First-principles data

[r2SCAN meta-GGA] BaCa6Mg6 (Immm, no. 71): volume of the conventional unit cell = 893.4 Å³, number of formula units Z = 2, volume per atom = 34.36 Å³
[PET-OMat-S (machine-learned potential)] Pd5Au (C2/m, no. 12): volume of the conventional unit cell (Z = 2) = 188.9 Å³, volume per atom = 15.74 Å³
[r2SCAN+rVV10] Pt3Sb2 (Ibam, no. 72): volume of the conventional unit cell = 381.0 Å³, number of formula units Z = 4, volume per atom = 19.05 Å³
[HSE06 hybrid DFT] K2NaLuF6 (I4/m): volume of the conventional unit cell (20 atoms) = 329.5 Å³, volume per atom = 16.48 Å³
[r2SCAN+D3(BJ)] BaPbF4 (P4/nmm): volume of the conventional unit cell = 205.1 Å³, number of atoms in the cell = 12, volume per atom = 17.09 Å³
[r2SCAN meta-GGA] Ta6VMo5 (Immm, no. 71): volume of the conventional unit cell (Z = 2) = 397.9 Å³
[r2SCAN meta-GGA] Rh2BeSi (Fm-3m, no. 225): volume of the conventional unit cell (Z = 4) = 184.5 Å³, volume per atom = 11.53 Å³
[r2SCAN+rVV10] CuHg2InSe4 (Cm, no. 8): volume of the conventional unit cell = 423.0 Å³, number of atoms in the cell = 16
[r2SCAN+rVV10] NaSnTeI (P4/nmm, no. 129): volume of the conventional unit cell = 520.6 Å³, number of atoms in the cell = 16
[r2SCAN meta-GGA] TaVMo (P4/nmm, no. 129): volume of the conventional unit cell = 93.72 Å³, number of atoms in the cell = 6
[r2SCAN meta-GGA] Hf3Mo6C8 (P-31m, no. 162): volume of the conventional unit cell (17 atoms) = 196.2 Å³, volume per atom = 11.54 Å³
[r2SCAN meta-GGA] ZrNbSi2Bi2 (P4mm, no. 99): volume of the conventional unit cell (Z = 1) = 123.3 Å³
[DFT-LDA] Ge4SSe3 (Imma): volume of the conventional unit cell = 651.2 Å³, number of formula units Z = 4
[r2SCAN meta-GGA] Au4Hg3 (Immm, no. 71): volume of the conventional unit cell (14 atoms) = 270.4 Å³, volume per atom = 19.31 Å³
[DFT-LDA] InAlPSb (Pmm2): volume of the conventional unit cell (8 atoms) = 209.8 Å³
[r2SCAN meta-GGA] praseodymium orthotantalate (P2_1/c, no. 14): volume of the conventional unit cell = 322.8 Å³, number of formula units Z = 4, volume per atom = 13.45 Å³